First-principles data

crystal & symmetry & case & experimental value & method & refractive index at 589 nm including excitonic effects \\
\hline
PdCs$_2$H$_6$ & Fm$\bar{3}$m, No. 225 & fixed Rb$_2$PdH$_6$ cell & - & HSE06+BSE & 2.013 \\
RhRb$_3$H$_6$ & Fm$\bar{3}$m, No. 225 & uniaxially strained by -2.4% along [110] & - & HSE06+BSE & 2.001 \\
sphalerite (ZnS) & - & - & refractive index 2.37 (sphalerite, at 589 nm) & HSE06+BSE & 2.600 \\